{"compound": "BaHBr", "space_group": "P4/nmm", "system": "at 300 K", "method": "r²SCAN+rVV10", "50% thermal conductivity accumulation frequency at 100 nm grain size [cm⁻¹]": 63, "90% thermal conductivity accumulation frequency at 100 nm grain size [cm⁻¹]": 101}
{"compound": "tetragonal ThGeO4", "space_group": "I4_1/amd, #141", "system": "calculated at 300 K", "method": "DFT (r2SCAN)", "50% thermal conductivity accumulation frequency at 100 nm grain size [cm⁻¹]": 75, "90% thermal conductivity accumulation frequency at 100 nm grain size [cm⁻¹]": 252}
{"compound": "trigonal SrCd2P2", "space_group": "P-3m1, #164", "system": "calculated at 300 K", "method": "DFT (r2SCAN)", "50% thermal conductivity accumulation frequency at 100 nm grain size [cm⁻¹]": 62, "90% thermal conductivity accumulation frequency at 100 nm grain size [cm⁻¹]": 122}
{"compound": "monoclinic Bi2MgPtO6", "space_group": "P2_1/c, #14", "system": "calculated at 600 K", "method": "DFT (r2SCAN)", "50% thermal conductivity accumulation frequency at 100 nm grain size [cm⁻¹]": 49, "90% thermal conductivity accumulation frequency at 100 nm grain size [cm⁻¹]": 239}
{"compound": "MgAlON", "space_group": "Pca21", "system": "at 300 K", "method": "DFT (r2SCAN)", "50% thermal conductivity accumulation frequency at 100 nm grain size [cm⁻¹]": 210, "90% thermal conductivity accumulation frequency at 100 nm grain size [cm⁻¹]": 393}
{"compound": "monoclinic CsV3O8", "space_group": "P2_1/m, #11", "system": "calculated at 600 K", "method": "DFT (r2SCAN)", "50% thermal conductivity accumulation frequency at 100 nm grain size [cm⁻¹]": 57, "90% thermal conductivity accumulation frequency at 100 nm grain size [cm⁻¹]": 571}
{"compound": "monoclinic Sr4Cu2O7", "space_group": "P2_1/c, #14", "system": "calculated at 600 K", "method": "DFT (r2SCAN)", "50% thermal conductivity accumulation frequency at 100 nm grain size [cm⁻¹]": 67, "90% thermal conductivity accumulation frequency at 100 nm grain size [cm⁻¹]": 199}
{"compound": "orthorhombic La3InO6", "space_group": "Cmc2_1, #36", "system": "calculated at 300 K", "method": "DFT (r2SCAN)", "50% thermal conductivity accumulation frequency at 100 nm grain size [cm⁻¹]": 57, "90% thermal conductivity accumulation frequency at 100 nm grain size [cm⁻¹]": 167}